DFT results

compound  space group  method  bulk modulus [GPa]
Sr2PdAl3  P-6m2  HSE06  43
Sr23CoNb4O32  Cm  r2SCAN  86